Simulation summary

* LaY₃In₂ (Pmc2₁): MACE-MPA-0 (machine-learned potential) cell volume V (Z = 2) 356.6 Å³
* CuHgPCl (P2₁/c): r2SCAN+rVV10 volume of the conventional unit cell 337.4 Å³, number of atoms in the cell 16, volume per atom 21.09 Å³
* Ir₃In (I4/mmm): vdW-DF-cx unit-cell volume 122.8 Å³, number of formula units Z 2, volume per atom 15.35 Å³
* NiGaGe (P4/nmm): HSE06 conventional cell volume (6 atoms) 86.75 Å³
* Sr₂LaNbN₄ (P4̄2₁c): r2SCAN conventional cell volume 276.5 Å³, number of formula units Z 2
* NbAl₇ (P4/mmm): r2SCAN conventional cell volume (Z = 1) 127.2 Å³
* NbBr₂F (C2/m): r2SCAN+rVV10 volume of the conventional unit cell 378.1 Å³, number of atoms in the cell 16, volume per atom 23.63 Å³
* Y2AuPb (P21/m): PET-OMAD-S (machine-learned potential) unit cell volume 205.2 Å³, number of formula units Z 2